Simulation summary

Calculations on orthorhombic PbLuInS₄ in Pnma, #62 (element: Pb) with a learned potential, harmonic, on a structure that the potential relaxed and DFT didn't yield a vibrational entropy at 298 K by a learned potential of 249.2 J/(mol K), a mean frequency of Pb's vibrations by a learned potential of 57 cm⁻¹ and a root-mean-square displacement of Pb along one axis at 298 K by a learned potential of 0.131 Å.